According to PBEsol, tetragonal PNO [P-4, tetragonal] has a cell volume of 151.9 Å³, a number of atoms in the cell of 12 and a volume per atom of 12.66 Å³.
At the EAM (force field) level, L12 Ni3Fe [Pm-3m, cubic] shows a cell volume (Z = 1) of 44.40 Å³.
According to r2SCAN, trigonal HfTa2C3 [P-3m1, trigonal] has a cell volume of 69.09 Å³ and a number of formula units Z of 1.
According to non-SCC DFTB (tight binding), α-quartz SiO2 [P3121] has a unit-cell volume (Z = 3) of 110.6 Å³.
At the r2SCAN0 level, orthorhombic Mg2GeO4 [Cmc21, orthorhombic] shows a conventional cell volume of 256.2 Å³, a number of formula units Z of 4 and a volume per atom of 9.150 Å³.
At the PBEsol level, CdZn3O4 [Cm] shows a volume of the unit cell of 205.9 Å³ and a number of formula units Z of 2.
According to r2SCAN, orthorhombic KTlInTaSe4 [I222, orthorhombic] has a unit-cell volume of 503.4 Å³, a number of formula units Z of 2 and a volume per atom of 31.46 Å³.
At the PET-MAD-S 1.6 (machine-learned potential) level, monoclinic B12GeC2 [Cm, monoclinic] shows a volume of the unit cell of 241.8 Å³ and a number of atoms in the cell of 30.